Na2O (fluorite, Fm-3m, Z = 4, X-ray diffraction) | measured | volume of the conventional unit cell 171 Å³
Co17Y2 (Th2Ni17 type, P63/mmc, 38 atoms per cell, powder, 40 K, not corrected for refraction, X-ray diffraction) | measured | volume of the conventional unit cell 487.8 Å³
Mg3P2 (D5_3 (bixbyite type), Ia-3, Z = 16) | measured | volume of the conventional unit cell 1737 Å³
FeNi (tetrataenite, tetraauricupride type, P4/mmm, 2 atoms per cell, primitive tetragonal cell, Z=1) | measured | volume of the conventional unit cell 22.98 Å³